Simulation summary

Task: estimate the r2SCAN result for Ca2Pd3Al9 [C2/c, no. 15].
Answer: plasma frequency 3.15 eV, root-mean-square Fermi velocity 6.29 ×10⁵ m/s, ρ0 × λ 32.8 ×10⁻¹⁶ Ω m², lowest plasma frequency ωp 2.13 eV, maximum plasma frequency 3.56 eV and electrical resistivity times electron mean free path (ρ·λ) for transport along the best axis 25.8 ×10⁻¹⁶ Ω m²

Q: What does r2SCAN give for IrIn2 [Fddd]?
A: The plasma frequency is 4.60 eV, the root-mean-square Fermi velocity is 5.86 ×10⁵ m/s, the ρ0 × λ is 14.4 ×10⁻¹⁶ Ω m², the lowest plasma frequency ωp is 4.30 eV, the maximum plasma frequency is 5.08 eV and the electrical resistivity times electron mean free path (ρ·λ) for transport along the best axis is 12.3 ×10⁻¹⁶ Ω m².

Task: estimate the r2SCAN result for YTi3Bi4 [Fmmm].
Answer: plasma frequency 2.41 eV, root-mean-square Fermi velocity 3.76 ×10⁵ m/s, ρ0 × λ 33.5 ×10⁻¹⁶ Ω m², lowest plasma frequency ωp 1.26 eV, maximum plasma frequency 3.10 eV and electrical resistivity times electron mean free path (ρ·λ) for transport along the best axis 20.0 ×10⁻¹⁶ Ω m²

Task: estimate the r2SCAN result for Ba3Ca2Au4Zn2 [P-3m1, no. 164].
Answer: plasma frequency 3.04 eV, root-mean-square Fermi velocity 4.56 ×10⁵ m/s, ρ0 × λ 26.7 ×10⁻¹⁶ Ω m², lowest plasma frequency ωp 2.54 eV, maximum plasma frequency 3.26 eV and electrical resistivity times electron mean free path (ρ·λ) for transport along the best axis 24.4 ×10⁻¹⁶ Ω m²

Task: estimate the r2SCAN result for Zr5Fe2 [C2/c].
Answer: plasma frequency 1.82 eV, root-mean-square Fermi velocity 1.56 ×10⁵ m/s, ρ0 × λ 25.0 ×10⁻¹⁶ Ω m², lowest plasma frequency ωp 1.43 eV, maximum plasma frequency 2.10 eV and electrical resistivity times electron mean free path (ρ·λ) for transport along the best axis 19.7 ×10⁻¹⁶ Ω m²

Q: What does r2SCAN give for LaMgAl [P-62m]?
A: The plasma frequency is 1.49 eV, the root-mean-square Fermi velocity is 3.11 ×10⁵ m/s, the ρ0 × λ is 74.4 ×10⁻¹⁶ Ω m², the lowest plasma frequency ωp is 1.23 eV, the maximum plasma frequency is 1.90 eV and the electrical resistivity times electron mean free path (ρ·λ) for transport along the best axis is 47.6 ×10⁻¹⁶ Ω m².

Task: estimate the r2SCAN+rVV10 result for AuBiSb [C2, no. 5].
Answer: plasma frequency 4.98 eV, root-mean-square Fermi velocity 9.28 ×10⁵ m/s, ρ0 × λ 19.3 ×10⁻¹⁶ Ω m², lowest plasma frequency ωp 2.00 eV, maximum plasma frequency 6.15 eV and electrical resistivity times electron mean free path (ρ·λ) for transport along the best axis 13.0 ×10⁻¹⁶ Ω m²

Q: What does r2SCAN+rVV10 give for InSnSe2 [R-3m]?
A: The plasma frequency is 4.97 eV, the root-mean-square Fermi velocity is 7.18 ×10⁵ m/s, the ρ0 × λ is 15.3 ×10⁻¹⁶ Ω m², the lowest plasma frequency ωp is 4.91 eV, the maximum plasma frequency is 5.10 eV and the electrical resistivity times electron mean free path (ρ·λ) for transport along the best axis is 14.8 ×10⁻¹⁶ Ω m².